Simulation summary

CsSnTe2S (P-1), K substituting for Cs, 12.5% K / sX-LDA / calculated widest gap near the Fermi level: 1.198 eV / calculated gap between filled and empty levels: 1.198 eV
Ga5AlP4Sb2 (Pmm2, no. 25), neutral Ga vacancy defect (site 2 of 3), 48-atom supercell / r2SCAN+D3(BJ) / calculated widest gap near the Fermi level: 0.499 eV / calculated gap between filled and empty levels: 0.000 eV